Computed values

r2SCAN+rVV10 gives BiAuO2 (space group P21/m) (at 600 K) a median heat-carrier MFP of 19 nm, a median vg (heat carriers) of 1.8 km s⁻¹ and a thermal-conductivity-weighted median phonon lifetime of 10 ps.

r2SCAN+rVV10 gives rhombohedral MgSb₂Te₄ (space group R3̄m, No. 166) (calculated at 300 K) a median heat-carrier MFP of 14 nm, a median vg (heat carriers) of 1.5 km s⁻¹ and a thermal-conductivity-weighted median phonon lifetime of 9.6 ps.

r²SCAN predicts that trigonal promethium(III) oxide (space group P3̄m1, No. 164) (calculated at 600 K) has a median heat-carrier MFP of 6.1 nm, a median vg (heat carriers) of 3.1 km s⁻¹ and a thermal-conductivity-weighted median phonon lifetime of 2.2 ps.

r²SCAN predicts that tetragonal SrAgSeF (space group P4/nmm, No. 129) (calculated at 300 K) has a median heat-carrier MFP of 2.5 nm, a median vg (heat carriers) of 1.7 km s⁻¹ and a thermal-conductivity-weighted median phonon lifetime of 1.5 ps.

r2SCAN+rVV10 gives ZnIn2Se2S2 (space group C2) (at 600 K) a median heat-carrier MFP of 44 nm, a median vg (heat carriers) of 2.0 km s⁻¹ and a thermal-conductivity-weighted median phonon lifetime of 18 ps.

r²SCAN gives orthorhombic HoAsSe (space group Pnma, No. 62) (calculated at 300 K) a median heat-carrier MFP of 18 nm, a median vg (heat carriers) of 2.0 km s⁻¹ and a thermal-conductivity-weighted median phonon lifetime of 9.7 ps.

r2SCAN+rVV10 predicts that monoclinic protactinium oxytribromide (space group C2/m, No. 12) (calculated at 300 K) has a median heat-carrier MFP of 3.7 nm, a median vg (heat carriers) of 1.9 km s⁻¹ and a thermal-conductivity-weighted median phonon lifetime of 2.0 ps.

r²SCAN gives monoclinic Ca₂ZrSi₄O₁₂ (space group P2₁/m, No. 11) (calculated at 300 K) a median heat-carrier MFP of 8.5 nm, a median vg (heat carriers) of 2.9 km s⁻¹ and a thermal-conductivity-weighted median phonon lifetime of 2.9 ps.

r2SCAN+rVV10 gives cubic MgSc₂Te₄ (space group Fd3̄m, No. 227) (calculated at 600 K) a median heat-carrier MFP of 48 nm, a median vg (heat carriers) of 1.7 km s⁻¹ and a thermal-conductivity-weighted median phonon lifetime of 18 ps.